Calculated properties

FeNi3B2 (Fmm2) by DFT (PBE) => formation energy -0.25 eV/atom
cubic aluminum arsenide, -2.4% biaxial strain in the (110) plane by PET-OMat-S (machine-learned potential) => energy relative to the unstrained cell 12.10 meV/atom, mean in-plane stress, positive in tension -3.496 GPa